Simulation summary

CeTh2O6 in P-3m1 / DFT-r2SCAN / magnetic moment per formula unit 0.00 μB
Zr2VTe4 in P-1 / DFT-HSE06 / magnetic moment per formula unit 0.00 μB
VRuIrGa in F-43m / DFT-HSE06 / net moment per formula unit 1.01 μB
DyRh2Bi in Fm-3m / DFT-r2SCAN (remark: 4f moments left out) / magnetic moment 0.00 μB per formula unit
Ba2CoMoO6 in Fm-3m / vdW-DF2 (remark: other calculations of this phase find no net moment) / magnetic moment 3.0 μB/formula unit
FeCoPdMn in Pmmm / DFT (LDA) (remark: another spin order may be lower) / net moment per formula unit 8.39 μB
Sc4V3FeO12 in P-1 / DFT-r2SCAN (remark: another spin order may be lower) / magnetic moment 10.36 μB/formula unit
NaCaBiSeS2 in Imm2 / r2SCAN+rVV10 / magnetic moment 0.00 μB/formula unit